First-principles data

Compound, Symmetry, Case, Method, Remark, Formation energy with Fermi level in mid gap [eV]
HgRh2Se4, Fd-3m, "Rh self-interstitial (Rh_i), at the defect's most favorable μ limit", r2SCAN with HSE06 band edges, -, 1.95
BaBi2B4O10, P21/c, "Bi vacancy (V_Bi), site 4e, (x, y, z) = (0.27, 0.65, 0.63), μ limit with the lowest defect E_form", r2SCAN with HSE06 band edges, -, 2.41
TiSnO4, I41md, "Ti on Sn's site, in the growth that favours it most", r2SCAN with HSE06 band edges, further charges may be stable, -0.09
CaWO4, I41/a, "La on Ca's site, in the growth that favours it most", r2SCAN with HSE06 band edges, further charges may be stable, -1.06
SrTiO3, R-3c, "N replacing O (N_O), at the defect's most favorable μ limit", r2SCAN with HSE06 band edges, "further charges may be stable; By its imaginary polar vibration the perfect crystal would distort at 0 K, and these numbers are for the undistorted form", 1.86
ordered Mg0.75Hg0.25O, Cmmm, "O self-interstitial (O_i), Δμ from equilibrium with the host's decomposition products", r2SCAN with HSE06 band edges, further charges may be stable, 2.09
CdS, P63mc, "S vacancy (V_S), Wyck. 2a, frac. coords. 0 0 0.19, most defect-favoring growth limit", r2SCAN+rVV10 with HSE06 band edges, -, 1.30
TiFeRhAl, F-43m, "Rh vacancy (V_Rh), at the defect's most favorable μ limit", r2SCAN with HSE06 band edges, -, 0.65
α-MoO3, Pnma, "C replacing O (C_O), Wyckoff position 4c at (0.09, 0.25, 0.52), chemical potentials set by the host's decomposition phases", r2SCAN+rVV10 with HSE06 band edges, -, 3.84
changchengite (BiIrS), -, "P replacing S (P_S), at the defect's most favorable μ limit", r2SCAN with HSE06 band edges, -, 1.00
Ag7PS6, P213, "Br replacing S (Br_S), Wyck. 4a, frac. coords. 0.97 0.97 0.97, most defect-favoring growth limit", r2SCAN with HSE06 band edges, -, 0.27
Bi(HSeO3)(SeO3), Cc, "F replacing O (F_O), Wyck. 4a, frac. coords. 0.22 0.33 0.62, most defect-favoring growth limit", r2SCAN+rVV10 with HSE06 band edges, further charges may be stable, 1.19
TlTaS3, Pnma, "F on S's site, site 4c at 0.25 0.25 0.79, in the growth that favours it most", r2SCAN with HSE06 band edges, -, -0.18
Na3As, P63/mmc, "O replacing As (O_As), at the defect's most favorable μ limit", r2SCAN with HSE06 band edges, -, 0.60
CuAu-I-type GaSb0.5As0.5, -, "As antisite on the Sb site (As_Sb), at the defect's most favorable μ limit", r2SCAN+rVV10 with HSE06 band edges, -, -0.10
BiB3O6, Pca21, "Si on B's site, site 4a at 0.07 0.67 0.55, in the growth that favours it most", r2SCAN with HSE06 band edges, further charges may be stable, 1.05